{"compound": "V11Fe", "space_group": "C2/m", "method": "optB88-vdW", "electronic DOS in a window of about ±0.4 eV centered on the Fermi energy [states/eV per atom]": 1.371}